crystal	space group	functional	result
Cs2Rb2HgBi2	R-3m	hybrid DFT (HSE06)	conventional cell volume (hexagonal axes, Z = 3) 1178 Å³; volume per atom 56.10 Å³
rock-salt LaAs	Fm-3m	PBE+D3(BJ)	unit cell volume (Z = 4) 231.0 Å³
ordered Mg<sub>0.2</sub>Zn<sub>0.8</sub>Se	#160	DFT-PBE	unit-cell volume (hexagonal axes, 30 atoms) 743.9 Å³
Cl8 In6 Pb1	#148	r2SCAN+rVV10	unit cell volume (hexagonal axes, 45 atoms) 1429 Å³
NiAs-type MgTe	-	DFT-PBEsol	unit-cell volume (4 atoms) 103.1 Å³
yavapaiite-type BaHfP<sub>2</sub>O<sub>8</sub>	-	SevenNet-0+D3(BJ) (machine-learned potential)	cell volume V (Z = 2) 357.6 Å³; volume per atom 14.90 Å³
Ba2Sb2O7	C2/m	DFT-PBEsol	volume of the conventional unit cell (22 atoms) 435.4 Å³
Mg2 Pb1 Pt1 Sr1	#42	r2SCAN+SOC	unit cell volume 501.6 Å³; number of atoms in the cell 20; volume per atom 25.08 Å³